Within r2SCAN+rVV10, r-boron nitride (at 3 GPa) is found to have a length of lattice vector a of 2.496 Å, a lattice parameter c of 9.171 Å, a density ρ of 2.499 g/cm^3, a mean nearest-neighbour distance of 1.441 Å, a shortest N–neighbor distance in the first coordination shell of 1.441 Å and a largest N–ligand distance in the first coordination shell of 1.441 Å. Experiment gives BN (r-BN, R3m) at ambient pressure a = 2.504, c = 10.01 Å. Experiment gives BN (rhombohedral, R3m) at ambient pressure a density of 2.25 g/cm³.

Within r2SCAN+rVV10 shifted to the HSE06 gap, monoclinic Cu5(NH3)4(CN)6 (P21/c) is found to have a n∞ of 1.82, a high-frequency relative permittivity of 3.31, an index of refraction at 589 nm of 1.87, a birefringence Δn at long wavelengths of 0.287, a Δn(589 nm) of 0.308 and an Abbe number Vd of 25.

CuGaSe2(110)/SiC(110) [F-43m] was studied in r2SCAN+rVV10 with HSE06 band edges, where its valence band offset ΔEv (positive if lower in SiC) equals 0.700 eV and its conduction band offset ΔEc (positive if lower in SiC) equals -0.160 eV.

The (011) surface of Ca2Pt2Ag (Immm) (ending in half a plane of Ag over Pt) was studied in DFT-r2SCAN, where its E_vac − EF equals 3.72 eV.

orthorhombic Sr3V2H2O5 (103) (Immm) (top layer a half layer of O, then Sr) was studied in DFT-r2SCAN, where its filled surface-state level above Ev equals 0.24 eV and its mean in-plane tensile surface stress equals 0.9 N/m.

Within DFT-HSE06, monoclinic BaUMoO6 (C2/c) is found to have a calculated direct band gap of 1.85 eV.

Within r2SCAN+rVV10, orthorhombic Rb3Cu5Se5 (132) (C2221) is found to have a γ_surf of 0.31 J/m².

Within DFT-r2SCAN, orthorhombic Tm2Ni3Si5 (Ibam) is found to have a modulus of rigidity (G) of 81.8 GPa, a Young's modulus E of 208 GPa, a Poisson's ratio (μ) of 0.27, a density ρ of 7.49 g/cm^3, an inverse volume compressibility of 149 GPa and an AU of 0.22.

Within r2SCAN+rVV10, rhombohedral AgIn12Bi6 (R-3) is found to have a principal EFG component Vzz at the Bi site of 17.2 ×10²¹ V/m², an asymmetry parameter of the electric field gradient at Bi of 0.84, a magnitude of CQ(Bi) of 176 MHz and a position of the highest-frequency peak in the bismuth NQR spectrum of 27.5 MHz.

Within PET-OMAD-S (machine-learned potential), monoclinic GeTiO4 (P2/c) is found to have a Hill-averaged shear modulus GH of 107.7 GPa, a Hill-averaged Young's modulus of 279.0 GPa, a Poisson's ratio (Voigt–Reuss–Hill average) of 0.296, an aggregate compressional wave velocity VP of 8.392 km s⁻¹, a polycrystalline shear wave velocity of 4.519 km s⁻¹ and a Debye temperature ΘD from the average sound velocity of 704.6 K.

C15H13N3O4 (P21) was studied in r2SCAN+rVV10, where its density of states effective mass for electrons equals 7.1 m_0, its conduction-band effective DOS at 300 K equals 4.8e+20 cm^-3, its splitting between the lowest and second-lowest conduction bands equals 0.00 eV, its hole mass equals 13 m_0, its mh* (DOS) equals 8.6 m_0 and its effective DOS Nv (T = 300 K) equals 6.4e+20 cm^-3.

Within HSE06 + SOC, mobile holes (h⁺) in tetragonal Ba2MgF6 (I4/mmm) (remark: The holes are so heavy that they may hop rather than move in bands, which the calculation assumes) is found to have a maximum power factor divided by relaxation time at 300 K of 24 ×10¹⁰ W/(m K² s), a maximum power factor divided by relaxation time at 600 K of 33 ×10¹⁰ W/(m K² s) and a maximum power factor divided by relaxation time at 900 K of 34 ×10¹⁰ W/(m K² s).

Within r2SCAN shifted to the HSE06 gap, orthorhombic Na4Au2BiAs (Amm2) is found to have a n (E ∥ a, λ = 589 nm) of 3.09, a refractive index nb at 589 nm of 3.36 and an index of refraction for c-polarized light (589 nm) of 5.25.

orthorhombic zirconium monogermanide (Pnma) was studied in DFT-r2SCAN, where its average linear thermal expansion coefficient at 1000 K equals 10.1 ×10⁻⁶ K⁻¹ and its average linear thermal expansion coefficient at 1300 K equals 10.2 ×10⁻⁶ K⁻¹.

orthorhombic Ba4Bi3O11 (Amm2) was studied in DFT-r2SCAN, where its density ρ equals 6.80 g/cm^3.

monoclinic NbNi2Te3 (P21/m) was studied in r2SCAN+rVV10, where its density ρ equals 7.20 g/cm^3, its energy above the convex hull of competing phases equals -23 meV atom⁻¹, its cohesive energy per atom equals 4.44 eV per atom and its N(EF) equals 0.42 per eV per atom.